First-principles data

rhombohedral WRu₅Si₄ (tungsten ruthenium silicide) (R3̄m, #166) / r2SCAN / unit-cell volume (hexagonal axes, 30 atoms): 389.4 Å³
monoclinic Mn₃Si₈B₄₈ (Pm, #6) / r2SCAN / cell volume: 554.0 Å³ / number of formula units Z: 1
tetragonal Ru₂NiSnSi₂ (ruthenium nickel tin silicide) (P4/mmm, #123) / PBEsol / unit-cell volume: 80.13 Å³ / number of atoms in the cell: 6 / volume per atom: 13.36 Å³
orthorhombic Yb₂Cu₂O₅ (ytterbium copper oxide) (Pna2₁, #33) / r2SCAN / unit cell volume (36 atoms): 453.2 Å³
cubic LiI / r2SCAN / volume of the unit cell: 215.4 Å³ / number of formula units Z: 4 / volume per atom: 26.93 Å³
TaNbN2 (Amm2) / r2SCAN+rVV10 (remark: doubtful: the pseudopotential, basis or grid may have caused an error) / volume of the conventional unit cell (24 atoms): 257.6 Å³ / volume per atom: 10.73 Å³
orthorhombic HfZr₂Ti₂N₅ (hafnium zirconium titanium nitride) (Immm, #71) / PBEsol / unit cell volume (20 atoms): 216.1 Å³ / volume per atom: 10.81 Å³
hexagonal Au-Zn-Al compound AuZn₂Al₆ (P6̄2m, #189) / HISS / conventional cell volume: 148.9 Å³ / number of atoms in the cell: 9
orthorhombic SmScO₃ (samarium scandium oxide) (Pnma, #62) / r2SCAN+rVV10 / unit cell volume: 251.4 Å³ / number of formula units Z: 4
hexagonal Hf₁₀Ga₃Sb₃ (hafnium gallium antimonide) (P6̄2m, #189) / r2SCAN / unit-cell volume (16 atoms): 327.4 Å³
Zr63Os (Im-3m) / r2SCAN / conventional cell volume: 2950 Å³ / number of formula units Z: 2 / volume per atom: 23.05 Å³
Ru4RhNi3 (Imm2) / PBEsol / unit cell volume (16 atoms): 198.4 Å³
wurtzite MgTe (P63mc) / r2SCAN / cell volume (Z = 2): 135.3 Å³
triclinic YAg₇F₁₂ (yttrium silver fluoride) (P1̄, #2) / r2SCAN / unit cell volume: 307.8 Å³ / number of formula units Z: 1
orthorhombic ZrHf₃As₄O₂ (Amm2, #38) / PBEsol / cell volume V: 542.0 Å³ / number of formula units Z: 2 / volume per atom: 27.10 Å³
Li9P2N (R-3m) / MACE-MPA-0+D3(BJ) (machine-learned potential) / unit-cell volume (hexagonal axes, 36 atoms): 567.9 Å³
wurtzite CdS (P63mc) / r2SCAN / cell volume: 101.9 Å³ / number of formula units Z: 2 / volume per atom: 25.47 Å³
NiPdPt2 (R3m) / r2SCAN / unit cell volume (hexagonal axes): 171.8 Å³ / number of formula units Z: 3
CsCl-type ZnMn / PBE / cell volume V (Z = 1): 27.69 Å³
Ba4Hg2As3P (Cm) / HSE06 / conventional cell volume: 642.1 Å³ / number of atoms in the cell: 20 / volume per atom: 32.11 Å³
tetragonal WGe₂ (tungsten germanide) (I4/mmm, #139) / r2SCAN / volume of the conventional unit cell (6 atoms): 90.37 Å³
tetragonal HgAu₂SiTe₄ (I4̄2m, #121) / PBEsol / unit cell volume: 483.9 Å³ / number of formula units Z: 2 / volume per atom: 30.24 Å³
rhombohedral Ta₂VN₃ (tantalum vanadium nitride) (R32, #155) / LDA / unit cell volume (hexagonal axes, 18 atoms): 175.6 Å³
Heusler MnRu₂Si / LDA / conventional cell volume: 195.4 Å³ / number of atoms in the cell: 16
AgTlGeF6 (P312) / BLYP / cell volume V (9 atoms): 176.2 Å³
TiPd2Al (P63/mmc) / r2SCAN / unit cell volume (Z = 2): 126.5 Å³ / volume per atom: 15.81 Å³
tetragonal TaSbSe₅ (I4mm, #107) / MACE-MPA-0 (machine-learned potential) / cell volume (14 atoms): 662.6 Å³
trigonal Ba₃Au₂Hg₂As₄ (barium gold mercury arsenide) (P3̄m1, #164) / MACE-MPA-0 (machine-learned potential) / unit cell volume (11 atoms): 311.4 Å³
rhombohedral RbSmS₂ (rubidium samarium sulfide) (R3̄m, #166) / r2SCAN+rVV10 / cell volume (hexagonal axes, 12 atoms): 338.0 Å³
rhombohedral Cd₂Zn₃S₅ (cadmium zinc sulfide) (R3m, #160) / r2SCAN+rVV10 / volume of the unit cell (hexagonal axes): 645.0 Å³ / number of formula units Z: 3
tetragonal La-Y-Cd compound La₈YCd (P4/m, #83) / r2SCAN / unit cell volume: 350.8 Å³ / number of atoms in the cell: 10
cubic Zn-Ni-Ga compound ZnNi₂Ga (Fm3̄m, #225) / MS2 / conventional cell volume: 185.8 Å³ / number of formula units Z: 4